compound; symmetry; method; remark; result; observed
C11H17N5S2; P-1; r2SCAN+rVV10; -; "band-gap shift per unit pressure -31.9 meV/GPa; theoretical volume deformation potential of the band gap aV 0.38 eV; theoretical slope of the minimum direct gap vs. ln(V/V0) 0.22 eV; bulk modulus (K) 11.9 GPa"; -
CrVF6; R-3, No. 148; r2SCAN+U; -; "band-gap shift per unit pressure -10.3 meV/GPa; theoretical volume deformation potential of the band gap aV 0.36 eV; theoretical slope of the minimum direct gap vs. ln(V/V0) 0.24 eV; fractional change in magnetic moment per fractional change in volume 0.00; bulk modulus (K) 34.6 GPa"; -
CaYCuS3; Pnma, No. 62; r2SCAN meta-GGA; -; "band-gap shift per unit pressure -5.6 meV/GPa; theoretical volume deformation potential of the band gap aV 0.36 eV; theoretical slope of the minimum direct gap vs. ln(V/V0) 0.36 eV; bulk modulus (K) 62.9 GPa"; -
Ba2Re6S11; R-3c; r2SCAN meta-GGA; -; "band-gap shift per unit pressure -45.9 meV/GPa; theoretical volume deformation potential of the band gap aV 2.72 eV; theoretical slope of the minimum direct gap vs. ln(V/V0) 2.65 eV; bulk modulus (K) 59.4 GPa"; -
Ca2NiCoSi4O12; C2, No. 5; r2SCAN+U; -; "band-gap shift per unit pressure -7.9 meV/GPa; theoretical volume deformation potential of the band gap aV 0.92 eV; theoretical slope of the minimum direct gap vs. ln(V/V0) 0.92 eV; fractional change in magnetic moment per fractional change in volume 0.01; bulk modulus (K) 117 GPa"; -
CaS2O3·6H2O; P-1, No. 2; r2SCAN+rVV10; -; "band-gap shift per unit pressure 116 meV/GPa; theoretical volume deformation potential of the band gap aV -3.91 eV; bulk modulus (K) 33.7 GPa"; -
Sr2MgRhO6; I4/m, No. 87; r2SCAN meta-GGA; -; "band-gap shift per unit pressure 0.9 meV/GPa; theoretical volume deformation potential of the band gap aV -0.12 eV; theoretical slope of the minimum direct gap vs. ln(V/V0) -0.12 eV; fractional change in magnetic moment per fractional change in volume 0.21; bulk modulus (K) 139 GPa"; -
NaBa2TcH6; Fm-3m, No. 225; r2SCAN meta-GGA; -; "band-gap shift per unit pressure 30.0 meV/GPa; theoretical volume deformation potential of the band gap aV -1.58 eV; theoretical slope of the minimum direct gap vs. ln(V/V0) -2.63 eV; bulk modulus (K) 52.9 GPa"; -
Ba2ThS6; P4_2/nmc, No. 137; r2SCAN+rVV10; -; "band-gap shift per unit pressure -33.7 meV/GPa; theoretical volume deformation potential of the band gap aV 1.74 eV; theoretical slope of the minimum direct gap vs. ln(V/V0) 1.51 eV; bulk modulus (K) 51.6 GPa"; -
MgGa2SiN4; I-42m, No. 121; r2SCAN meta-GGA; -; "band-gap shift per unit pressure 42.1 meV/GPa; theoretical volume deformation potential of the band gap aV -8.17 eV; theoretical slope of the minimum direct gap vs. ln(V/V0) -8.12 eV; bulk modulus (K) 194 GPa"; -
AgRuF6; R-3; r2SCAN meta-GGA; -; "band-gap shift per unit pressure -89.3 meV/GPa; theoretical volume deformation potential of the band gap aV 1.48 eV; theoretical slope of the minimum direct gap vs. ln(V/V0) 0.89 eV; fractional change in magnetic moment per fractional change in volume 0.14; bulk modulus (K) 16.6 GPa"; -
γ-tristrontium tungstate; -; r2SCAN meta-GGA; -; "band-gap shift per unit pressure 14.3 meV/GPa; theoretical volume deformation potential of the band gap aV -1.55 eV; theoretical slope of the minimum direct gap vs. ln(V/V0) -1.56 eV; bulk modulus (K) 108 GPa"; -
C8H12CdCl2N6O6; P-1, No. 2; r2SCAN+rVV10; -; "band-gap shift per unit pressure -16.6 meV/GPa; theoretical volume deformation potential of the band gap aV 0.29 eV; theoretical slope of the minimum direct gap vs. ln(V/V0) 0.09 eV; bulk modulus (K) 17.4 GPa"; -
orthorhombic Ag8SnSe6; -; r2SCAN meta-GGA; -; "band-gap shift per unit pressure 27.7 meV/GPa; theoretical volume deformation potential of the band gap aV -1.13 eV; theoretical slope of the minimum direct gap vs. ln(V/V0) -1.26 eV; bulk modulus (K) 40.8 GPa"; -
NdSF; P4/nmm; r2SCAN meta-GGA; 4f levels left out; "band-gap shift per unit pressure -20.9 meV/GPa; theoretical volume deformation potential of the band gap aV 2.24 eV; theoretical slope of the minimum direct gap vs. ln(V/V0) 2.24 eV; bulk modulus (K) 107 GPa"; -
C40H26Br2; C2, No. 5; r2SCAN+rVV10; -; "band-gap shift per unit pressure -120 meV/GPa; theoretical volume deformation potential of the band gap aV 1.27 eV; theoretical slope of the minimum direct gap vs. ln(V/V0) 0.59 eV; bulk modulus (K) 10.5 GPa"; -
double perovskite LiSr2ReO6; Fm-3m, No. 225; r2SCAN meta-GGA; -; "band-gap shift per unit pressure -1.0 meV/GPa; theoretical volume deformation potential of the band gap aV 0.10 eV; theoretical slope of the minimum direct gap vs. ln(V/V0) -0.04 eV; bulk modulus (K) 105 GPa"; -
BaTi2(P2O7)2; C2/c, No. 15; r2SCAN+U; -; "band-gap shift per unit pressure 8.6 meV/GPa; theoretical volume deformation potential of the band gap aV -0.49 eV; theoretical slope of the minimum direct gap vs. ln(V/V0) -0.32 eV; fractional change in magnetic moment per fractional change in volume 0.03; bulk modulus (K) 57.4 GPa"; -
Hg3ZrSe2Cl6; P2_1/c, No. 14; r2SCAN+rVV10; -; "band-gap shift per unit pressure -52.0 meV/GPa; theoretical volume deformation potential of the band gap aV 1.24 eV; bulk modulus (K) 23.8 GPa"; -
MgNbF6; C2/m; r2SCAN meta-GGA; -; "band-gap shift per unit pressure 52.8 meV/GPa; theoretical volume deformation potential of the band gap aV -0.97 eV; fractional change in magnetic moment per fractional change in volume 0.00; bulk modulus (K) 18.4 GPa"; -
ordered Ba0.5Sr0.5S; P6_3/mmc, No. 194; r2SCAN+rVV10; -; "band-gap shift per unit pressure -23.9 meV/GPa; theoretical volume deformation potential of the band gap aV 1.18 eV; theoretical slope of the minimum direct gap vs. ln(V/V0) 1.03 eV; bulk modulus (K) 49.2 GPa"; -
C10H8ClN3O2; P-1, No. 2; r2SCAN+rVV10; -; "band-gap shift per unit pressure -192 meV/GPa; theoretical volume deformation potential of the band gap aV 2.00 eV; theoretical slope of the minimum direct gap vs. ln(V/V0) 1.22 eV; bulk modulus (K) 10.4 GPa"; -
thallium antimony ditelluride; R-3m, No. 166; r2SCAN+rVV10; -; "band-gap shift per unit pressure -87.8 meV/GPa; theoretical volume deformation potential of the band gap aV 3.07 eV; theoretical slope of the minimum direct gap vs. ln(V/V0) 3.07 eV; bulk modulus (K) 35.0 GPa"; -
Ca3BiRu4O14; R-3m; r2SCAN meta-GGA; -; "band-gap shift per unit pressure 6.9 meV/GPa; theoretical volume deformation potential of the band gap aV -1.16 eV; theoretical slope of the minimum direct gap vs. ln(V/V0) -1.15 eV; fractional change in magnetic moment per fractional change in volume 0.66; bulk modulus (K) 170 GPa"; -
Na2B2S5; Pnma, No. 62; r2SCAN meta-GGA; -; "band-gap shift per unit pressure 28.4 meV/GPa; theoretical volume deformation potential of the band gap aV -0.45 eV; theoretical slope of the minimum direct gap vs. ln(V/V0) -0.43 eV; bulk modulus (K) 15.9 GPa"; -
TeSe2; C2; r2SCAN+rVV10; -; "band-gap shift per unit pressure -202 meV/GPa; theoretical volume deformation potential of the band gap aV 3.43 eV; theoretical slope of the minimum direct gap vs. ln(V/V0) 4.18 eV; bulk modulus (K) 17.0 GPa"; -
Sr2GaVO6; Fm-3m, No. 225; r2SCAN meta-GGA; -; "band-gap shift per unit pressure 11.1 meV/GPa; theoretical volume deformation potential of the band gap aV -2.05 eV; theoretical slope of the minimum direct gap vs. ln(V/V0) -2.21 eV; bulk modulus (K) 185 GPa"; -
Sr3MgGeN4; Pnna, No. 52; r2SCAN meta-GGA; -; "band-gap shift per unit pressure 55.5 meV/GPa; theoretical volume deformation potential of the band gap aV -4.41 eV; theoretical slope of the minimum direct gap vs. ln(V/V0) -4.41 eV; bulk modulus (K) 79.6 GPa"; -
K3P6N11; P4_132, No. 213; r2SCAN meta-GGA; -; "band-gap shift per unit pressure 91.8 meV/GPa; theoretical volume deformation potential of the band gap aV -5.89 eV; theoretical slope of the minimum direct gap vs. ln(V/V0) -5.89 eV; bulk modulus (K) 64.1 GPa"; -
CuCoF5; C2/c, No. 15; r2SCAN+U; -; "band-gap shift per unit pressure -66.0 meV/GPa; theoretical volume deformation potential of the band gap aV 2.26 eV; theoretical slope of the minimum direct gap vs. ln(V/V0) 1.81 eV; fractional change in magnetic moment per fractional change in volume -0.02; bulk modulus (K) 34.2 GPa"; -
YCrTiO5; Pbam, No. 55; r2SCAN+U; -; "band-gap shift per unit pressure -5.0 meV/GPa; theoretical volume deformation potential of the band gap aV 0.85 eV; theoretical slope of the minimum direct gap vs. ln(V/V0) 0.85 eV; fractional change in magnetic moment per fractional change in volume 0.17; bulk modulus (K) 172 GPa"; -
HgAl2Se4; Fd-3m, No. 227; r2SCAN meta-GGA; -; "band-gap shift per unit pressure 60.7 meV/GPa; theoretical volume deformation potential of the band gap aV -4.30 eV; theoretical slope of the minimum direct gap vs. ln(V/V0) -4.29 eV; bulk modulus (K) 70.8 GPa"; HgAl2Se4 (defect chalcopyrite, I-4): bulk modulus 66 GPa